First-principles data

Ba6Te5 (C2/m) by r2SCAN+rVV10 -> electron count per formula unit in the interstitial region 0.42
In2RhBa6 (P2_1/c, #14) by r2SCAN meta-GGA -> electron count per formula unit in the interstitial region 0.22
GaNi6Sc12 (Im-3, #204) by r2SCAN meta-GGA -> electron count per formula unit in the interstitial region 1.06
Sr5Sb3 (P6_3/mcm, #193) by r2SCAN+rVV10 -> electron count per formula unit in the interstitial region 0.33
Al3Mg9Ba2 (C2/c, #15) by r2SCAN meta-GGA -> electron count per formula unit in the interstitial region 0.72
Ca6Si2O (Fm-3m, #225) by r2SCAN meta-GGA -> electron count per formula unit in the interstitial region 0.98
yttrium monoxide (P-3m1, #164) by r2SCAN+rVV10 -> electron count per formula unit in the interstitial region 0.35
Ni6Sc12Si (Im-3, #204) by r2SCAN meta-GGA -> electron count per formula unit in the interstitial region 0.95
Sc3As (I-4, #82) by r2SCAN meta-GGA -> electron count per formula unit in the interstitial region 0.02
Sc2Hf2Ag (I4/mmm) by r2SCAN meta-GGA -> electron count per formula unit in the interstitial region 0.10
AuCo6La12 (Im-3, #204) by r2SCAN meta-GGA -> electron count per formula unit in the interstitial region 0.57
Rb8I4Br3 (C2/m, #12) by r2SCAN+rVV10 -> electron count per formula unit in the interstitial region 0.48